Computed values

Compound	Symmetry	Functional	Result
vanadium(III) oxyfluoride	P21/c	r2SCAN+U	unit cell volume 132.4 Å³; number of formula units Z 4
Ba3Cr2WO9	P63/mmc	r²SCAN	conventional cell volume 394.5 Å³; number of formula units Z 2
AlFeNi2C	P4/mmm	PET-OMat-S (machine-learned potential)	cell volume (Z = 1) 52.83 Å³
NaAcPb2	Fm-3m	r2SCAN+rVV10	cell volume V (Z = 4) 510.4 Å³
TiO2	C2/c	PET-MAD-S 1.6 (machine-learned potential)	unit cell volume (48 atoms) 775.0 Å³; volume per atom 16.15 Å³
3C-carborundum	-	DFT-LDA	volume of the conventional unit cell (8 atoms) 80.59 Å³
defect chalcopyrite zinc indium telluride	-	PET-OMat-S (machine-learned potential)	volume of the unit cell 494.2 Å³; number of atoms in the cell 14; volume per atom 35.30 Å³
AlTa2C3	Cmcm	GGA-PBEsol	unit cell volume (24 atoms) 253.5 Å³
ZrTiSiGe	Pm	LAK	cell volume V 138.3 Å³; number of formula units Z 2
TlLuSe2	R-3m	r2SCAN+rVV10	unit cell volume (hexagonal axes, 12 atoms) 328.8 Å³
MgRu2Al3	P4/mmm	r²SCAN	volume of the unit cell (Z = 1) 88.30 Å³
ScIrSbTe5	R3m	r2SCAN+rVV10	conventional cell volume (hexagonal axes, Z = 3) 676.8 Å³; volume per atom 28.20 Å³